First-principles data

DFT (r2SCAN) predicts that Au2YSb [I4/mmm] has a reflectivity at 450 nm of 56 %, a reflectivity at 550 nm of 59 %, a reflectivity at 633 nm of 62 % and a reflectivity at 650 nm of 62 %.
DFT (r2SCAN) gives Zn3AgSr2 [Imm2] a reflectivity at 450 nm of 69 %, a reflectivity at 550 nm of 67 %, a reflectivity at 633 nm of 66 % and a reflectivity at 650 nm of 66 %.
DFT (r2SCAN) gives InPdY [Pnma] a reflectivity at 450 nm of 49 %, a reflectivity at 550 nm of 53 %, a reflectivity at 633 nm of 58 % and a reflectivity at 650 nm of 57 %.
DFT (r2SCAN) gives Co9SmSi4 [I4/mcm] a reflectivity at 450 nm of 50 %, a reflectivity at 550 nm of 53 %, a reflectivity at 633 nm of 57 % and a reflectivity at 650 nm of 57 %.